Simulation summary

Task: estimate the r2SCAN+U+rVV10 shifted to the HSE06 gap result for Cl5HgMnTl (C2/c).
Answer: refractive index n for 589 nm light polarised nearly normal to the b–c plane 1.96, index of refraction for b-polarized light (589 nm) 2.00 and n (λ = 589 nm, E at 5° to c) 2.02

Task: estimate the HSE result for C9H17NO3 (P21).
Answer: calculated direct band gap 6.56 eV and calculated energy gap including spin-orbit interaction 6.55 eV

Q: What does GW (G0W0 from r2SCAN) give for CsCl-type TlI (Pm-3m)?
A: The calculated direct band gap is 3.21 eV, the quasiparticle weight at the valence band maximum is 0.78, the Z factor at the conduction band edge is 0.81, the calculated energy gap including spin-orbit interaction is 1.97 eV and the calculated minimum vertical band gap in the presence of SOC is 2.82 eV.
Experimentally, TlI (Cmcm) has a band gap of 2.8 eV.

Q: What does r2SCAN+U give for B4Ni7O16U (Pnnm)?
A: The elastic constant C44 is 75.6 GPa, the elastic constant C55 is 98.5 GPa and the elastic constant C66 is 91.7 GPa.

Q: What does r²SCAN give for Au2Ga2Sr (P4/nmm)?
A: The phonon cutoff energy is 23 meV.

Task: estimate the r2SCAN+rVV10 shifted to the HSE06 gap result for C5H3AgBrNO3S (C2/c).
Answer: index of refraction for b-polarized light (589 nm) 1.86, refractive index na at 589 nm 1.88 and refractive index n for 589 nm light polarised normal to (001) 1.93

Task: estimate the r²SCAN result for La7Pt2Zn (P4/mbm).
Answer: avg. Bader vol. (La) 29.7 Å3, avg. Bader vol. (Pt) 33.1 Å3 and avg. Bader vol. (Zn) 32.8 Å3

Task: estimate the HSE06 with spin–orbit coupling result for hole transport in Na2S4O6·2H2O (C2).
Answer: S (300 K, doping 1e+18 cm⁻³) 700 uV/K, S (300 K, doping 1e+19 cm⁻³) 501 uV/K, S (300 K, doping 1e+20 cm⁻³) 302 uV/K and S (300 K, doping 1e+21 cm⁻³) 99 uV/K